First-principles data

Sr2Ru3O8 (C2/m) by DFT-r2SCAN → volume of the unit cell 359.6 Å³, number of formula units Z 2